GGA-PBEsol predicts that tetragonal Zr2Ti4CuAgN2 in I4/mmm, tetragonal has a cell volume V (Z = 2) of 293.4 Å³ and a volume per atom of 14.67 Å³.